Y5Cu2Au3Al15 (space group I4mm) by r2SCAN meta-GGA → resistivity times mean free path along worst axis 42.7 ×10⁻¹⁶ Ω m²
Y4Ni3Ir (space group No. 25) by r2SCAN meta-GGA → elastic constant (C11) 112 GPa, elastic constant (C12) 75.3 GPa, elastic constant (C13) 66.0 GPa, elastic constant (C22) 116 GPa, elastic constant (C23) 83.2 GPa, elastic constant (C33) 116 GPa
BaTeF6 (space group No. 43), Ba 3d core level, reference: barium, in space group 229 by r2SCAN meta-GGA → binding energy from the valence band top 777.38 eV, binding energy shift -3.12 eV, initial state part of the shift -5.96 eV, screening part of the shift 2.84 eV
θ-Al2O3 (space group C2/m), Ga on Al's site next to Mg on Al's site by HSE06 hybrid DFT (remark: shallow levels aren't counted) → highest stable charge 1 e, lowest stable charge -1 e
NbRhPdAu (space group No. 119) by r2SCAN meta-GGA → field gradient Vzz (Nb) -1.27 ×10²¹ V/m², field gradient's asymmetry (Nb) 0.00, quadrupole coupling size (Nb) 9.84 MHz, highest NQR line (Nb) 1.64 MHz, field gradient Vzz (Rh) 0.71 ×10²¹ V/m², field gradient's asymmetry (Rh) 0.00
CaAl2Se4 (space group Cccm) by r²SCAN and r²SCAN+rVV10 → static dielectric constant 10
Sc4MgRhGa2 (space group No. 166) by r2SCAN meta-GGA → mean interband ε2 from 800 to 2500 nm 27
Ba2LaReO6 (space group No. 4) by r2SCAN meta-GGA → density 7.15 g/cm³, energy above competing phases 133 meV/atom, cohesive energy 5.98 eV/atom